| Crystal | Symmetry | Case | Theory | Result |
|---|---|---|---|---|
| tetragonal Cl6K2Sn | P4/mnc | hole carriers | r2SCAN + SOC | S (600 K, doping 1e+18 cm⁻³) 790 μV/K; S (600 K, doping 1e+19 cm⁻³) 592 μV/K; S (600 K, doping 1e+20 cm⁻³) 394 μV/K; S (600 K, doping 1e+21 cm⁻³) 203 μV/K |
| AgZnInF6 | P-31c | electrons | r2SCAN + SOC | S (600 K, doping 1e+18 cm⁻³) -491 μV/K; S (600 K, doping 1e+19 cm⁻³) -295 μV/K; S (600 K, doping 1e+20 cm⁻³) -125 μV/K |